N12 run on Mg2Rh2Ge [C2/m] finished: volume of the unit cell (Z = 2) = 164.8 Å³
PET-MAD-S 1.6 (machine-learned potential) run on Pt2Zn4GaSi [P-62m] finished: unit-cell volume = 367.2 Å³, number of formula units Z = 3, volume per atom = 15.30 Å³
MS2 run on rhombohedral vanadium(III) chloride [No. 148] finished: unit cell volume (hexagonal axes) = 594.5 Å³, number of atoms in the cell = 24, volume per atom = 24.77 Å³
r2SCAN run on Zr3TiIn2C2 [P3m1] finished: cell volume = 140.6 Å³, number of formula units Z = 1
r2SCAN run on Ag(BF4)F [I-4] finished: conventional cell volume = 173.0 Å³, number of atoms in the cell = 14
r2SCAN+rVV10 run on hexagonal La3HfBi5 [No. 193] finished: volume of the unit cell (18 atoms) = 542.5 Å³, volume per atom = 30.14 Å³
r2SCAN run on rhombohedral In2Ga3NAs4 [No. 160] finished: volume of the conventional unit cell (hexagonal axes) = 669.4 Å³, number of atoms in the cell = 30
r2SCAN run on trigonal Sr2PtZn6 [No. 164] finished: unit-cell volume = 176.0 Å³, number of atoms in the cell = 9, volume per atom = 19.55 Å³
PBEsol run on trigonal Nb2Au4Cd3 [No. 164] finished: volume of the unit cell = 162.2 Å³, number of atoms in the cell = 9
r2SCAN run on tetragonal Ca2CrO4 [No. 139] finished: unit cell volume (14 atoms) = 163.9 Å³
MACE-MPA-0 (machine-learned potential) run on tetragonal Zr3CuZn2 [No. 123] finished: unit-cell volume (6 atoms) = 109.0 Å³
MACE-MPA-0 (machine-learned potential) run on KCuC2 [P4/mmm] finished: unit cell volume = 89.42 Å³, number of formula units Z = 1
PBEsol run on monoclinic ordered ZrSi0.25Ge0.75 [No. 6] finished: unit cell volume = 144.5 Å³, number of atoms in the cell = 8
r2SCAN run on monoclinic Rb3GdF6 [No. 14] finished: conventional cell volume = 424.2 Å³, number of formula units Z = 2
HSE06 run on Ba7SrTi8O24 [I4mm] finished: unit cell volume = 1022 Å³, number of formula units Z = 2
r2SCAN run on orthorhombic Ti3ZnB4 [No. 47] finished: volume of the conventional unit cell (8 atoms) = 80.94 Å³